DFT results

1. zircon-type LuVO₄ (No. 141), interstitial vanadium, in the growth that favours it most: r2SCAN with HSE06 band edges ΔE_f(q = +5) with the Fermi energy at the VBM -8.78 eV, ΔE_f(q = +4) with the Fermi energy at the VBM -8.08 eV, ΔE_f(q = +3) with the Fermi energy at the VBM -6.93 eV, ΔE_f(q = +2) with the Fermi energy at the VBM -4.82 eV, ΔE_f(q = +1) with the Fermi energy at the VBM -1.49 eV